DFT results

Q: What does r²SCAN give for the (100) facet of NiAsS (nickel sulfarsenide) [#198] (remark: on (100), N next to Ni, H to As)?
A: The barrier to splitting adsorbed NH3 in r2SCAN is 1.59 eV, the barrier to splitting gaseous NH3 in r2SCAN is 0.93 eV, the energy of NH3's fragments side by side in r2SCAN is 0.86 eV and the transition-state energy for splitting NH3 in r2SCAN is 0.934 eV.

Q: What does r²SCAN give for the (10-10) AlC3Ta4 MAX phase surface (remark: on (10−10), next to Ta)?
A: The barrier to splitting adsorbed NH3 in r2SCAN is 1.04 eV and the transition-state energy for splitting NH3 in r2SCAN is -0.076 eV.